DFT results

r2SCAN+rVV10 gives Sr3Cu2Cd2Sb4 [P-3m1] a hole effective mass mh* in the (001) plane of 0.15 m0 and an effective mass of holes in the c direction of 0.87 m0.
PBEsol+U gives pyrochlore Y2Mn2O7 a static relative permittivity of 19.7.
HSE06 with spin–orbit coupling gives holes in Cu2MgTiSe4 [I-42m] a maximum power factor divided by relaxation time at 300 K of 22 ×10¹⁰ W/(m K² s), a maximum power factor divided by relaxation time at 600 K of 48 ×10¹⁰ W/(m K² s) and a maximum power factor divided by relaxation time at 900 K of 62 ×10¹⁰ W/(m K² s).
HSE06 gives zirconium on the scandium site in scandium tantalate [#30] (remark: further charges may be stable) a (+1/0) thermodynamic transition level above the valence band edge of 4.93 eV and a (+1/0) thermodynamic transition level below the conduction band edge of 0.31 eV.